formula; space group; functional; net magnetization [μB per atom]
Gd₂Zn₁₇; R-3m; DFT-r2SCAN; 0.00
SnTa₈; P-3m1; DFT-r2SCAN; 0.00